cubic KCl(110)/tetragonal ZnSnSb₂(110) heterostructure, coincidence cell 2; r2SCAN+rVV10 with HSE06 band edges; valence band step from ZnSnSb₂ to KCl -4.26 eV; conduction band step from ZnSnSb₂ to KCl 1.97 eV
tetragonal Ta₅Si₃(101)/orthorhombic AlGaN₂(100) [wurtzite (11-20)] interface; r2SCAN+rVV10 (remark: this method failed a lab check: work of separation); separation work 2.84 J/m2